{"compound": "LaFeCo", "space_group": "Imma", "method": "the RPA on formation and cohesion (on r2SCAN's orbitals)", "remark": "from ferromagnetic hcp Co", "formation energy by the RPA [eV per atom]": 0.091}